DFT results

Calculations on K6NI3 (Fm-3m) with PBEsol+D3 yield a unit-cell volume (40 atoms) of 1619 Å³.
With LDA, we obtain for 3C-SiC (F-43m) a unit-cell volume (8 atoms) of 81.13 Å³.
Calculations on La4NiIr3 (Pm) with PBEsol yield a unit-cell volume (Z = 1) of 224.8 Å³ and a volume per atom of 28.10 Å³.
Calculations on BaVAsO6 (P312) with r²SCAN yield a unit-cell volume of 123.6 Å³ and a number of formula units Z of 1.
Calculations on FePtNi<sub>2</sub>Si<sub>5</sub> (Imm2, orthorhombic) with SevenNet-l3i5 (machine-learned potential) yield a unit-cell volume of 245.8 Å³, a number of atoms in the cell of 18 and a volume per atom of 13.66 Å³.
With PBEsol, we obtain for Al<sub>7</sub>P<sub>6</sub>As (R3m, rhombohedral) a unit-cell volume (hexagonal axes, 42 atoms) of 873.0 Å³.
Calculations on Cu<sub>2</sub>Se (R-3m, rhombohedral) with PBEsol+D3(BJ) yield a unit-cell volume (hexagonal axes) of 329.9 Å³ and a number of atoms in the cell of 18.
Calculations on Zr2IrP (P21/m) with r²SCAN yield a unit-cell volume of 145.4 Å³, a number of atoms in the cell of 8 and a volume per atom of 18.18 Å³.
With r²SCAN, we obtain for Mn<sub>4</sub>GaGe<sub>3</sub> (R3, rhombohedral) a unit-cell volume (hexagonal axes, Z = 3) of 332.2 Å³.
With PBEsol, we obtain for ZrNb<sub>4</sub>Sn<sub>2</sub>Si (I4/mcm, tetragonal) a unit-cell volume (Z = 4) of 581.4 Å³.
With r²SCAN, we obtain for La<sub>2</sub>HfO<sub>5</sub> (C2/c, monoclinic) a unit-cell volume of 487.0 Å³, a number of formula units Z of 4 and a volume per atom of 15.22 Å³.
With MS-PBEl, we obtain for Ta<sub>4</sub>Ru<sub>3</sub> (P6/mmm, hexagonal) a unit-cell volume (Z = 1) of 113.1 Å³ and a volume per atom of 16.16 Å³.
Calculations on ScAlPAs (Cc) with rev-vdW-DF2 yield a unit-cell volume (Z = 4) of 392.9 Å³.
With r²SCAN, we obtain for TiCo (Pm-3m, cubic) a unit-cell volume of 26.69 Å³ and a number of atoms in the cell of 2.
Calculations on BaPbSO<sub>6</sub> (P312, trigonal) with LDA yield a unit-cell volume of 126.5 Å³ and a number of formula units Z of 1.
Calculations on Ba<sub>2</sub>CuGa (R3m, rhombohedral) with LDA yield a unit-cell volume (hexagonal axes) of 411.8 Å³ and a number of atoms in the cell of 12.
With r²SCAN+rVV10, we obtain for Sn2SbTe (R-3m) a unit-cell volume (hexagonal axes) of 356.4 Å³ and a number of atoms in the cell of 12.
Calculations on K<sub>3</sub>Cu<sub>2</sub>Br<sub>2</sub>Cl<sub>5</sub> (I4/mmm, tetragonal) with r²SCAN+rVV10 yield a unit-cell volume (24 atoms) of 583.0 Å³ and a volume per atom of 24.29 Å³.
Calculations on LiSnTeI (P3m1) with r²SCAN+rVV10 yield a unit-cell volume of 644.4 Å³, a number of formula units Z of 5 and a volume per atom of 32.22 Å³.
With r²SCAN, we obtain for ordered HgS<sub>0.8</sub>Se<sub>0.2</sub> (Cm, monoclinic) a unit-cell volume (20 atoms) of 536.7 Å³.
Calculations on Ta<sub>2</sub>O<sub>5</sub> (Pmmn, orthorhombic) with LAK yield a unit-cell volume of 197.4 Å³, a number of atoms in the cell of 14 and a volume per atom of 14.10 Å³.
Calculations on Y<sub>2</sub>MnFeO<sub>7</sub> (Imma, orthorhombic) with r²SCAN+U yield a unit-cell volume of 495.0 Å³ and a number of atoms in the cell of 44.
Calculations on In<sub>2</sub>Al<sub>2</sub>NP<sub>3</sub> (Amm2, orthorhombic) with GFN1-xTB (tight binding) yield a unit-cell volume of 342.3 Å³ and a number of formula units Z of 2.
With r²SCAN, we obtain for Zr<sub>8</sub>C<sub>3</sub>O<sub>2</sub> (C2/m, monoclinic) a unit-cell volume of 400.7 Å³ and a number of formula units Z of 2.